Computed values

formula & space group & system & theory & remark & formation energy with Fermi level in mid gap [eV] \\
\hline
LaSbS2Br2 & P21/c & Zr_La defect, Wyckoff 4e, fractional coordinates (0.38, 0.62, 0.26), defect formation energy minimized over allowed chemical potentials & r2SCAN+rVV10 with HSE06 band edges & - & 1.50 \\
beta-SrCN2 & R-3m & S on N's site, in the growth that favours it most & r2SCAN with HSE06 band edges & - & 3.56 \\
ZrHf3O8 & P1 & N_O defect, 1a site (0.81, 0.75, 0.74), most favorable growth conditions for the defect & r2SCAN with HSE06 band edges & - & 1.01 \\
CsPrS2 & R-3m & S vacancy, in the growth that favours it most & r2SCAN+rVV10 with HSE06 band edges & further charges may be stable & -0.55 \\
InMgYS4 & Imma & Sn_In defect, defect formation energy minimized over growth conditions & r2SCAN with HSE06 band edges & - & -0.36 \\
Mg3ZnO4 & Pmmm & Mg on Zn's site, in the growth that favours it most & r2SCAN with HSE06 band edges & Its formation energy is below zero at every Fermi level, so either the crystal takes up this defect in bulk, or a competing phase that would limit it isn't listed & -0.29 \\
corundum-type Ta2Mg4O9 & P-3c1 & O_i defect, defect formation energy minimized over growth conditions & r2SCAN with HSE06 band edges & further charges may be stable & 2.89 \\
ZnHg2Te3 & Cc & La_Hg defect, 4a site (0, 0.08, 0), most favorable growth conditions for the defect & r2SCAN+rVV10 with HSE06 band edges & - & 1.37 \\
arsenopyrite-type rhodium diphosphide & - & O_P defect, Wyckoff 4e, fractional coordinates (0.34, 0.62, 0.13), defect formation energy minimized over allowed chemical potentials & r2SCAN with HSE06 band edges & further charges may be stable & 1.68 \\
TaZn2N3 & Cmc21 & Ti_Ta defect, host decomposition products as atomic reservoirs & r2SCAN with HSE06 band edges & - & 0.98 \\
triboron silicide & Imma & In_Si defect, Wyck. 8h, x/a = 0, y/b = 0.15, z/c = 0.0, allowed chemical potentials that minimize the defect's E_f & r2SCAN with HSE06 band edges & - & 1.92 \\
MgZnSe2 & Cm & interstitial Se, in the growth that favours it most & r2SCAN+rVV10 with HSE06 band edges & - & 1.70 \\
GaCuLa2Se5 & Cmc21 & Mg_Ga defect, defect formation energy minimized over growth conditions & r2SCAN+rVV10 with HSE06 band edges & further charges may be stable & 0.36 \\
rhombohedral gallium trifluoride & - & O_F defect, defect formation energy minimized over growth conditions & r2SCAN with HSE06 band edges & - & 1.86 \\